Calculated properties

Q: What does DFT-r2SCAN give for AuRhSnS3 (Cmcm)?
A: The principal EFG component V$_{zz}$ at the Rh site is 4.17 ×10²¹ V/m², the electric field gradient asymmetry η at the rhodium nucleus is 0.52, the principal EFG component V$_{zz}$ at the Sn site is -16.2 ×10²¹ V/m² and the electric field gradient asymmetry η at the tin nucleus is 0.33.

Task: estimate the r2SCAN+rVV10 result for BiF$_5$N$_2$ (No. 71).
Answer: principal EFG component V$_{zz}$ at the Bi site 70.1 ×10²¹ V/m², electric field gradient asymmetry η at the bismuth nucleus 0.03, modulus of the bismuth nuclear quadrupole coupling e²Qq/h 715 MHz, highest Bi NQR frequency 119 MHz, principal EFG component V$_{zz}$ at the N site -11.4 ×10²¹ V/m² and electric field gradient asymmetry η at the nitrogen nucleus 0.01

Q: What does r2SCAN+rVV10 give for HfSe$_5$Sr$_2$Zn (No. 36)?
A: The principal EFG component V$_{zz}$ at the Zn site is 7.59 ×10²¹ V/m², the electric field gradient asymmetry η at the zinc nucleus is 0.43, the modulus of the zinc nuclear quadrupole coupling e²Qq/h is 22.4 MHz, the highest Zn NQR frequency is 6.50 MHz, the principal EFG component V$_{zz}$ at the Hf site is -13.5 ×10²¹ V/m² and the electric field gradient asymmetry η at the hafnium nucleus is 0.26.

Q: What does DFT-r2SCAN give for Ni2Pt6Au (C2/m)?
A: The principal EFG component V$_{zz}$ at the Ni site is -0.53 ×10²¹ V/m², the modulus of the nickel nuclear quadrupole coupling e²Qq/h is 2.09 MHz and the highest Ni NQR frequency is 1.05 MHz.

Q: What does r2SCAN+rVV10 give for Al$_4$SnTe$_7$ (No. 31)?
A: The principal EFG component V$_{zz}$ at the Sn site is -11.0 ×10²¹ V/m² and the electric field gradient asymmetry η at the tin nucleus is 0.80.

Task: estimate the r2SCAN+rVV10 result for Cd$_2$Rb$_2$SSe$_2$ (No. 12).
Answer: principal EFG component V$_{zz}$ at the Rb site 5.54 ×10²¹ V/m², electric field gradient asymmetry η at the rubidium nucleus 0.21, modulus of the rubidium nuclear quadrupole coupling e²Qq/h 17.9 MHz, highest Rb NQR frequency 9.00 MHz, principal EFG component V$_{zz}$ at the Cd site 4.98 ×10²¹ V/m² and electric field gradient asymmetry η at the cadmium nucleus 0.94

Q: What does r2SCAN+rVV10 give for Ca$_2$Sb$_4$ScZr (No. 10)?
A: The principal EFG component V$_{zz}$ at the Sc site is -0.65 ×10²¹ V/m², the electric field gradient asymmetry η at the scandium nucleus is 0.65, the modulus of the scandium nuclear quadrupole coupling e²Qq/h is 3.48 MHz, the highest Sc NQR frequency is 0.712 MHz, the principal EFG component V$_{zz}$ at the Zr site is 1.51 ×10²¹ V/m² and the electric field gradient asymmetry η at the zirconium nucleus is 0.95.

Task: estimate the DFT-r2SCAN result for FeNi$_2$ (No. 141).
Answer: principal EFG component V$_{zz}$ at the Fe site 2.08 ×10²¹ V/m² and electric field gradient asymmetry η at the iron nucleus 0.31

Task: estimate the r2SCAN+rVV10 result for HfLiRbSe$_3$ (No. 11).
Answer: principal EFG component V$_{zz}$ at the Rb site -3.01 ×10²¹ V/m², electric field gradient asymmetry η at the rubidium nucleus 0.73, modulus of the rubidium nuclear quadrupole coupling e²Qq/h 9.72 MHz, highest Rb NQR frequency 5.28 MHz, principal EFG component V$_{zz}$ at the Li site 0.026 ×10²¹ V/m² and electric field gradient asymmetry η at the lithium nucleus 0.18

Q: What does r2SCAN+rVV10 give for CuGeSe$_3$ (No. 11)?
A: The principal EFG component V$_{zz}$ at the Cu site is 0.72 ×10²¹ V/m², the electric field gradient asymmetry η at the copper nucleus is 0.31, the modulus of the copper nuclear quadrupole coupling e²Qq/h is 3.85 MHz, the highest Cu NQR frequency is 1.96 MHz, the principal EFG component V$_{zz}$ at the Ge site is -1.66 ×10²¹ V/m² and the electric field gradient asymmetry η at the germanium nucleus is 0.62.

Task: estimate the DFT-r2SCAN result for silver copper sulfide (AgCuS) (No. 62).
Answer: principal EFG component V$_{zz}$ at the S site 3.98 ×10²¹ V/m², electric field gradient asymmetry η at the sulfur nucleus 0.64, modulus of the sulfur nuclear quadrupole coupling e²Qq/h 6.67 MHz and highest S NQR frequency 3.56 MHz

Task: estimate the DFT-r2SCAN result for AlGe$_4$Ni$_{15}$ (No. 123).
Answer: principal EFG component V$_{zz}$ at the Al site -0.05 ×10²¹ V/m², electric field gradient asymmetry η at the aluminum nucleus 0.00, modulus of the aluminum nuclear quadrupole coupling e²Qq/h 0.189 MHz and highest Al NQR frequency 0.057 MHz

Task: estimate the DFT-r2SCAN result for Li2Ag2MgCl6 (C2/m).
Answer: principal EFG component V$_{zz}$ at the Li site 0.031 ×10²¹ V/m², electric field gradient asymmetry η at the lithium nucleus 0.35, modulus of the lithium nuclear quadrupole coupling e²Qq/h 0.030 MHz, highest Li NQR frequency 0.015 MHz, principal EFG component V$_{zz}$ at the Ag site -3.19 ×10²¹ V/m² and electric field gradient asymmetry η at the silver nucleus 0.48

Task: estimate the DFT-r2SCAN result for ScZr2N3 (P-3m1).
Answer: principal EFG component V$_{zz}$ at the Sc site 0.34 ×10²¹ V/m², electric field gradient asymmetry η at the scandium nucleus 0.00, modulus of the scandium nuclear quadrupole coupling e²Qq/h 1.79 MHz, highest Sc NQR frequency 0.383 MHz, principal EFG component V$_{zz}$ at the Zr site -0.42 ×10²¹ V/m² and electric field gradient asymmetry η at the zirconium nucleus 0.00

Q: What does DFT-r2SCAN give for Ba2RhIrIn4 (Amm2)?
A: The principal EFG component V$_{zz}$ at the Rh site is 8.20 ×10²¹ V/m² and the electric field gradient asymmetry η at the rhodium nucleus is 0.18.

Q: What does r2SCAN+U+rVV10 give for AgCl$_6$CrCs (No. 5)?
A: The principal EFG component V$_{zz}$ at the Cs site is -7.55 ×10²¹ V/m², the electric field gradient asymmetry η at the cesium nucleus is 0.01, the modulus of the cesium nuclear quadrupole coupling e²Qq/h is 0.626 MHz, the highest Cs NQR frequency is 0.134 MHz, the principal EFG component V$_{zz}$ at the Ag site is -11.1 ×10²¹ V/m² and the electric field gradient asymmetry η at the silver nucleus is 0.18.